Computed values

Within r2SCAN, CoIr4Ga3 (I4/mmm) is found to have a magnetisation of 0.27 T and a spin polarisation at Fermi level of 22 %.
GeRuSc (Pnma) was studied in r2SCAN, where its resistivity times mean free path along worst axis equals 22.9 ×10⁻¹⁶ Ω m².
an I4₁/a SrWO₄(001)/Cmcm Ta₃N₅(110) stack was studied in r²SCAN+rVV10 with HSE06 band edges, where its valence offset (film less substrate) equals -2.69 eV and its conduction offset (film less substrate) equals 1.03 eV.
Within rVV10, CdSbSe₃ (R3̄) is found to have a formation energy of -0.18 eV/atom.
Within r2SCAN, IrMoNiSi₂ (Pm) (remark: the magnetic order is undecided) is found to have a magnetic moment of 0.00 μB/atom.
PmRb₃Sb₂Te₆ (C2/m) was studied in HSE06 (remark: 4f levels left out), where its computed band gap equals 1.94 eV.
Within Boltzmann equation in r²SCAN+U, AgCuO₂ (P6₃/mmc) (remark: without scattering by spins) is found to have a ratio of the best direction's lattice thermal conductivity to the worst's at 300 K by the Boltzmann equation in r2SCAN+U of 1.14, a lattice thermal conductivity in its worst direction at 300 K by the Boltzmann equation in r2SCAN+U of 33.45 W/(m K) and a mean lattice thermal conductivity at 300 K by the Boltzmann equation in r2SCAN+U of 35.05 W/(m K).
Cu₅Ga₂Ni (Pbam) was studied in r2SCAN, where its states at the Fermi level per eV per atom of its element (Ni 3d) equals 0.68, its states at the Fermi level per eV per atom of its element (Cu 3d) equals 0.11, its states at the Fermi level per eV per atom of its element (Ga 4s) equals 0.062 and its states at the Fermi level per eV per atom of its element (Ga 4p) equals 0.49.
Bi₂CoO₆Zn (R3) was studied in r²SCAN+U, where its electron effective mass equals 1.30 m_e.
A Li_Be center in BeO₃Zn₂ (Imm2) was studied in r²SCAN with HSE06 band edges (remark: further charges may be stable), where its unpaired electrons (charge 0) equals 1 and its unpaired electrons (charge -1) equals 0.00.
Within r²SCAN+rVV10 with HSE06 band edges, a Cmcm Ta₃N₅(110)/P4/nmm WO₃(001) stack is found to have a valence offset (film less substrate) of 1.84 eV and a conduction offset (film less substrate) of 2.41 eV.
BCuSSe (Cc) was studied in AMSET without the carriers' screening of phonons (r²SCAN's bands fitted to HSE06's, with spin-orbit coupling), where its share of polar phonons in the pure crystal's scattering of electrons at 600 K equals 93 %, its ratio of the best axis's peak power factor with electrons at 600 K by AMSET to the worst axis's at that doping equals 1.1, its peak power factor with electrons at 600 K by AMSET along the best axis equals 23.5 μW/(cm K²), its conductivity with 10¹⁹ electrons per cm³ at 600 K by AMSET equals 133 S/cm and its mobility with 10¹⁹ electrons per cm³ at 600 K by AMSET equals 83 cm²/(V s).
Ga₅HfRu (P4/mmm) was studied in r2SCAN, where its absorption of a small sphere in water (400 to 700 nm) equals 15 μm²/μm³ and its absorption of a small sphere in water (700 to 1350 nm) equals 6.9 μm²/μm³.
ZnC2Se2O6F6 (R-3) was studied in HSE06+D3, where its magnetic moment equals 0.00 μB/atom.
Within r2SCAN, F₇Hg₂K (Cmmm) is found to have a plasma frequency of 2.67 eV, a rms Fermi velocity of 4.13 ×10⁵ m/s, a resistivity times mean free path of 30.1 ×10⁻¹⁶ Ω m², a lowest plasma frequency of 0.99 eV, a highest plasma frequency of 3.99 eV and a resistivity times mean free path along best axis of 15.2 ×10⁻¹⁶ Ω m².
Cu₃O₆V (Cmc2₁) was studied in r2SCAN, where its mean on site force constant (Cu) equals 267 N/m, its mean on site force constant (V) equals 732 N/m and its mean on site force constant (O) equals 238 N/m.
Within r²SCAN+rVV10, CSe₂V₂ (R3̄m) is found to have an electrons per atom (filled shells, V 3d) of 3.8, a band centre from the Fermi level (filled shells, V 3d) of -2.95 eV, an electrons per atom (filled shells, C 2p) of 3.4, a band centre from the Fermi level (filled shells, C 2p) of -4.38 eV, an electrons per atom (filled shells, Se 4p) of 4.3 and a band centre from the Fermi level (filled shells, Se 4p) of -3.49 eV.
Within r2SCAN, Ti2Bi3Sb (Fmm2) is found to have an electrons per atom (filled shells, Sb 5s) of 1.7, a band centre from the Fermi level (filled shells, Sb 5s) of -9.40 eV, an electrons per atom (filled shells, Sb 5p) of 3.5 and a band centre from the Fermi level (filled shells, Sb 5p) of -3.06 eV.
Within r2SCAN, Ag₂BaGa₅ (Immm) is found to have an elastic constant (C44) of 18.7 GPa, an elastic constant (C55) of 14.2 GPa and an elastic constant (C66) of 36.5 GPa.
Pm3̄m LaMg(111) grown on P6₃/mmc V₂AlC(0001) was studied in r²SCAN+rVV10, where its work of separation equals 2.80 J/m², its shortest distance across equals 2.32 Å and its contact potential equals -2.32 eV.
Within the study of a defect (r²SCAN, against HSE06's band edges), a Pb_Sn center in GeSiSn₂ (I4̄2d) is found to have a defect's formation energy in mid-gap, under the growth that favours it of 0.50 eV.
As₄CdSi₂Zn (I4̄) was studied in HSE06 with spin–orbit coupling, where its undoped conductivity over relaxation time (a, 900 K) equals 0.00021 ×10¹⁸ per Ω m s and its undoped conductivity over relaxation time (c, 900 K) equals 0.00018 ×10¹⁸ per Ω m s.
Within r²SCAN with HSE06 band edges, a V_S center in CuS₇SnTb₃ (P6₃) (site 6c at 0.08 0.56 0.26, in the growth that favours it most) (remark: further charges may be stable) is found to have a formation energy with Fermi level in mid gap of 1.24 eV.
Within r2SCAN, HRh₆Ti₂ (Fm3̄m) is found to have a wavelength (dip in reflectance) of 510 nm and a reflectance (dip in reflectance) of 62 %.